ScNbZn₆ (P4/mmm); r²SCAN; electrons per atom (filled shells, Sc 3d) 2.4; band centre from the Fermi level (filled shells, Sc 3d) -1.45 eV; electrons per atom (filled shells, Nb 4d) 5.4; band centre from the Fermi level (filled shells, Nb 4d) -1.60 eV; electrons per atom (filled shells, Zn 3d) 10; band centre from the Fermi level (filled shells, Zn 3d) -7.16 eV